Calculated properties

Within DFT (r2SCAN), triclinic In<sub>5</sub>As<sub>2</sub>P<sub>2</sub>Sb [P1, triclinic] (ordered, space group P1, 56% unlike pairs) is found to have a total energy with respect to the P1 configuration with 67% unlike-atom pairs of 1.473 meV atom⁻¹.